With r²SCAN shifted to the HSE06 gap with spin–orbit coupling, we obtain for U3MgNa4N8 (R-3m, No. 166) a calculated absorption edge offset above E_g of 0.44 eV, a direct absorption onset at α = 10 μm⁻¹ of 2.93 eV, a direct contribution to the absorption coefficient at 589 nm of 0.00 per μm and a theoretical maximum power conversion efficiency of a 0.5 μm thick solar cell from direct absorption of 8.6 %.
Calculations on KMnP (P4/nmm) with r²SCAN shifted to the HSE06 gap yield a calculated absorption edge offset above E_g of 0.03 eV, a direct absorption onset at α = 10 μm⁻¹ of 2.49 eV, a direct contribution to the absorption coefficient at 589 nm of 1.9 per μm and a theoretical maximum power conversion efficiency of a 0.5 μm thick solar cell from direct absorption of 20.7 %.
Calculations on C8H20I4N2Pb (P2_1/c, No. 14) with r²SCAN shifted to the HSE06 gap with spin–orbit coupling yield a calculated absorption edge offset above E_g of 0.00 eV, a direct absorption onset at α = 10 μm⁻¹ of 2.78 eV, a direct contribution to the absorption coefficient at 589 nm of 0.84 per μm and a theoretical maximum power conversion efficiency of a 0.5 μm thick solar cell from direct absorption of 22.1 %.
Calculations on Mg2NiSbO6 (P21/m) with r²SCAN+U shifted to the HSE06 gap yield a calculated absorption edge offset above E_g of 0.32 eV, a direct absorption onset at α = 10 μm⁻¹ of 2.15 eV, a direct contribution to the absorption coefficient at 589 nm of 7.4 per μm and a theoretical maximum power conversion efficiency of a 0.5 μm thick solar cell from direct absorption of 22.1 %.